Within r2SCAN+rVV10 with HSE06 band edges, the cubic MgAl2O4 (100)/cubic CaSe (100) heterojunction is found to have a VBO (MgAl2O4 relative to CaSe) of -2.50 eV and a CBO (MgAl2O4 relative to CaSe) of 1.93 eV.

Within r2SCAN+rVV10 with HSE06 band edges, the orthorhombic Sr2Nb2O7 (010)/tetragonal SnO (001) heterojunction is found to have a VBO (Sr2Nb2O7 relative to SnO) of -3.25 eV and a CBO (Sr2Nb2O7 relative to SnO) of 0.562 eV.

the cubic TlBr (110)/hexagonal InGaO3 (11-20) heterojunction was studied in r2SCAN+rVV10 with HSE06 band edges, where its VBO (TlBr relative to InGaO3) equals 1.29 eV.

Within DFT-HSE06, I-42d MgGeAs2(110) on I-42d CdGeAs2(110), fit 3 (remark: this method missed its lab check) is found to have a VBO (MgGeAs2 relative to CdGeAs2) of -0.28 eV and a CBO (MgGeAs2 relative to CdGeAs2) of 0.79 eV.

the orthorhombic GeSe (100)/rhombohedral ZrCl2 (0001) heterojunction was studied in r2SCAN+rVV10 with HSE06 band edges, where its VBO (GeSe relative to ZrCl2) equals -0.42 eV and its CBO (GeSe relative to ZrCl2) equals -0.46 eV.

Within r2SCAN+rVV10 with HSE06 band edges, F-43m GaP(110) on Fd-3m C(110), fit 3 is found to have a VBO (GaP relative to C) of -0.241 eV and a CBO (GaP relative to C) of -3.33 eV.

the tetragonal XeF2 (110)/tetragonal CdZnTe2 (100) [zincblende (110)] heterojunction was studied in r2SCAN+rVV10 with HSE06 band edges, where its VBO (XeF2 relative to CdZnTe2) equals -2.98 eV and its CBO (XeF2 relative to CdZnTe2) equals -0.63 eV.

I222 Ag2BaSnS4(001) on Ia-3 Sc2O3(100) was studied in r2SCAN+rVV10 with HSE06 band edges, where its VBO (Ag2BaSnS4 relative to Sc2O3) equals 2.36 eV and its CBO (Ag2BaSnS4 relative to Sc2O3) equals -2.00 eV.

Within r2SCAN+rVV10 with HSE06 band edges, the orthorhombic InVO4 (001)/monoclinic BiScO3 (010) heterojunction is found to have a VBO (InVO4 relative to BiScO3) of -0.604 eV and a CBO (InVO4 relative to BiScO3) of 0.459 eV.

the orthorhombic PbZrO3 (100)/tetragonal SnO2 (100) heterojunction, coincidence cell 2 was studied in r2SCAN+rVV10 with HSE06 band edges, where its VBO (PbZrO3 relative to SnO2) equals 2.42 eV and its CBO (PbZrO3 relative to SnO2) equals 3.10 eV.

the cubic MgAl2O4 (110)/cubic SrF2 (110) heterojunction was studied in r2SCAN+rVV10 with HSE06 band edges, where its VBO (MgAl2O4 relative to SrF2) equals 1.93 eV and its CBO (MgAl2O4 relative to SrF2) equals 0.126 eV.

the orthorhombic LaBO3 (100)/hexagonal WSe2 (0001) heterojunction, coincidence cell 2 was studied in r2SCAN+rVV10 with HSE06 band edges, where its VBO (LaBO3 relative to WSe2) equals -1.85 eV and its CBO (LaBO3 relative to WSe2) equals 3.47 eV.

the cubic ZnGa2O4 (110)/cubic Cu2O (110) heterojunction was studied in r2SCAN+rVV10 with HSE06 band edges, where its VBO (ZnGa2O4 relative to Cu2O) equals -3.19 eV and its CBO (ZnGa2O4 relative to Cu2O) equals -0.728 eV.

C2/c SrSiO3(11-1) on P21/c As2Se3(010) was studied in r2SCAN+rVV10 with HSE06 band edges, where its VBO (SrSiO3 relative to As2Se3) equals -2.67 eV and its CBO (SrSiO3 relative to As2Se3) equals 1.83 eV.

Within r2SCAN+rVV10 with HSE06 band edges, the cubic BP (110)/hexagonal Si3N4 (10-10) heterojunction is found to have a VBO (BP relative to Si3N4) of 1.31 eV and a CBO (BP relative to Si3N4) of -2.53 eV.

the tetragonal BaZrN2 (001)/orthorhombic Ba2In2O5 (100) heterojunction was studied in r2SCAN+rVV10 with HSE06 band edges, where its VBO (BaZrN2 relative to Ba2In2O5) equals 2.12 eV and its CBO (BaZrN2 relative to Ba2In2O5) equals 1.93 eV.